| formula | space group | system | functional | remark | result |
|---|---|---|---|---|---|
| BeGeN2 | Pna21 | at 300 K | r²SCAN | - | κph 67 W m-1 K-1; monoisotopic lattice thermal conductivity 79 W m-1 K-1; phonon thermal conductivity κph in grains of size 100 nm 21 W m-1 K-1; lattice contribution to the thermal diffusivity 26 mm²/s; constant-volume heat capacity 2.63 MJ/(m³ K); heat-capacity-weighted anharmonic phonon linewidth as a percentage of frequency 0.24 |
| ordered Rb0.5K0.5CaAs | P4mm | - | PET-OMat-S (machine-learned potential) | without LO-TO splitting | highest Γ-point phonon frequency 214 cm⁻¹ |
| VPd2(3 1 -1) surface | C2/c | - | r²SCAN | - | WF 4.48 eV |
| Ca6Rh2Sn | Immm | - | r²SCAN | - | formation enthalpy -0.46 eV atom⁻¹ |